{"compound": "amorphous Ge45Se55", "method": "r²SCAN", "remark": "a learned potential made the glass", "zero-frequency dielectric constant": 18.364}
{"compound": "non-crystalline GeTeSe (atomic ratio Ge:Te:Se = 37:6:57)", "method": "r²SCAN", "remark": "a learned potential made the glass", "zero-frequency dielectric constant": 10.954}
{"compound": "non-crystalline SbTeSe (atomic ratio Sb:Te:Se = 40:23:37)", "method": "r²SCAN", "remark": "a learned potential made the glass", "zero-frequency dielectric constant": 33.103}
{"compound": "amorphous Al32Si30B22Ba16 oxide", "method": "r²SCAN", "remark": "a learned potential made the glass", "zero-frequency dielectric constant": 6.78}
{"compound": "non-crystalline Ta–Al–O (24.7 at.% Ta, 5.4 at.% Al and 69.9 at.% O)", "method": "r²SCAN", "remark": "a learned potential made the glass", "zero-frequency dielectric constant": 16.391}
{"compound": "non-crystalline Ge–Zr–O (23.3 at.% Ge, 10 at.% Zr and 66.7 at.% O)", "method": "r²SCAN", "remark": "a learned potential made the glass", "zero-frequency dielectric constant": 9.749}
{"compound": "amorphous As30Se59Te11", "method": "r²SCAN", "remark": "a learned potential made the glass", "zero-frequency dielectric constant": 13.315}
{"compound": "non-crystalline Si–Ca–Al–O (19.9 at.% Si, 11.5 at.% Ca, 6.9 at.% Al and 61.7 at.% O)", "method": "r²SCAN", "remark": "a learned potential made the glass", "zero-frequency dielectric constant": 6.966}
{"compound": "amorphous Si86La14 oxynitride with 62% N", "method": "r²SCAN", "remark": "a learned potential made the glass", "zero-frequency dielectric constant": 10.182}
{"compound": "non-crystalline Sn–Zn–Zr–W–O (18.9 at.% Sn, 8 at.% Zn, 4.9 at.% Zr, 3.1 at.% W and 65 at.% O)", "method": "r²SCAN", "remark": "a learned potential made the glass", "zero-frequency dielectric constant": 15.134}
{"compound": "non-crystalline Si–Ge–Ca–O (22.4 at.% Si, 9.5 at.% Ge, 2 at.% Ca and 66 at.% O)", "method": "r²SCAN", "remark": "a learned potential made the glass", "zero-frequency dielectric constant": 4.749}
{"compound": "non-crystalline SiN:H (42 at.% Si, 39 at.% N and 19 at.% H, 2.081 g/cc)", "method": "r²SCAN", "remark": "a learned potential made the glass", "zero-frequency dielectric constant": 6.816}